Calculated properties

a-Ni53Fe17Co16B14 (at.%); DFT (r2SCAN) (remark: a learned potential made the glass); volumetric mass density: 8.336 g/cm^3; average coordination number Z: 12.11; bond length (mean): 2.433 Å; formation energy: 0.004 eV per atom